Compound & Space group & System & Functional & Remark & Surface ionization potential [eV] \\
\hline
Ba$_{2}$SiP$_{2}$ & P2$_{1}$/c, No. 14 & (001)-oriented surface, Si-terminated, with Ba beneath, from the bulk band edges & r2SCAN+rVV10 & - & 2.97 \\
BaGe(AsO$_{4}$)$_{2}$ & C2/m, No. 12 & (100)-oriented surface, O-terminated, with O and As beneath, from the bulk band edges & r2SCAN & - & 9.09 \\
Sr$_{2}$GaSbP & P2$_{1}$/m, No. 11 & (010)-oriented surface, 8.8 Å thin film & HSE12 & doubtful: this k-mesh is coarse for a metal & 4.29 \\
CuIn$_{2}$PS$_{2}$ & I$\bar{4}$m2, No. 119 & (100)-oriented surface, CuIn$_{2}$PS$_{2}$-terminated, with CuIn$_{2}$PS$_{2}$ beneath, from the bulk band edges & r2SCAN & - & 4.92 \\